Within r²SCAN+rVV10, YAg(110)/Ir2Si(100) is found to have an interface separation energy of 4.08 J/m², a shortest interatomic distance across the interface of 2.60 Å and a contact potential across the interface of -1.28 eV.

Within r²SCAN+rVV10, Mg(10-11)/TiTc(110) is found to have an interface separation energy of 2.59 J/m², a shortest interatomic distance across the interface of 2.74 Å and a contact potential across the interface of -0.781 eV.